DFT results

compound	space group	functional	computed lowest direct bandgap [eV]	bandgap calculated with spin–orbit coupling (SOC) [eV]
ZnTiAs2O6	Cm	HSE06	4.34	4.15
TlMn2InBr8	C2/m	r2SCAN+U+rVV10	2.44	2.37